{"compound": "tetragonal Cs9Au7Sn2", "space_group": "#111", "method": "r²SCAN", "density [g/cm³]": 5.84, "energy above competing phases [meV/atom]": 87, "cohesive energy [eV/atom]": 2.31}
{"compound": "orthorhombic DyFe2SiC", "space_group": "#63", "method": "r²SCAN", "elastic constant (C44) [GPa]": 64.4, "elastic constant (C55) [GPa]": 126, "elastic constant (C66) [GPa]": 84.8}
{"compound": "hexagonal Ce3CuGeS7", "space_group": "#173", "measured": "density = 4.909 g/cm³ (hexagonal, X-ray density from lattice parameters)", "method": "r²SCAN", "energy above hull [meV/atom]": 0.0, "cohesive energy [eV/atom]": 5.10, "density [g/cm³]": 4.83}
{"compound": "rhombohedral In6WO12", "space_group": "#148", "method": "r²SCAN", "nearest neighbours (W–O) [Å]": 1.93, "nearest neighbours (In–O) [Å]": 2.07}
{"compound": "orthorhombic BaTeS3(001) surface", "space_group": "#62", "system": "film thickness 5.5 Å", "method": "HSE", "mean distance to the nearest neighbour [Å]": 2.514, "distance between the film's outermost nuclei [Å]": 4.164, "shortest distance between two atoms [Å]": 2.357}
{"compound": "Ca3AuAl3Ge2", "space_group": "P31m", "system": "neutral B interstitial, 27-atom cell", "method": "r²SCAN", "largest shift of a host atom [Å]": 0.792}
{"compound": "zinc-blende ZnS", "space_group": "#216", "system": "Ag at the Zn position adjacent to Al at the Zn position (AgZn–AlZn)", "method": "r²SCAN", "transition level above valence band (+1/0) [eV]": 0.07}
{"compound": "brannerite-type PuTi2O6", "method": "r2SCAN+U", "volume [Å³ per atom]": 12}
{"compound": "rhombohedral B4PAsSb2", "space_group": "#160", "system": "ε_[11-20] = +0.5%, uniaxial", "method": "PET-OMAD-S+D3(BJ) (machine-learned potential)", "lowest optical phonon at the zone centre (negative if imaginary) [cm⁻¹]": 74.88}
{"compound": "monoclinic TaNb3CN", "space_group": "#8", "method": "r²SCAN", "density [g/cm³]": 9.704, "mean distance to the nearest neighbour [Å]": 2.166, "lattice constant a [Å]": 10.07, "lattice constant b [Å]": 3.099, "lattice constant c [Å]": 5.376, "β of the conventional cell [°]": 97.83}
{"compound": "Na2CO3", "space_group": "P63/mmc", "system": "-1.5% biaxial strain in the (0001) plane, other dimensions held", "measured": "unstrained Na2CO3 (C2/m): refractive index = 1.535 (powder)", "method": "G0W0+BSE", "binding energy of the lowest direct exciton [eV]": 1.913, "refractive index at 589 nm with excitons": 1.565}
{"compound": "orthorhombic InSbSe3", "space_group": "#36", "method": "r2SCAN+rVV10", "volume [Å³ per atom]": 27}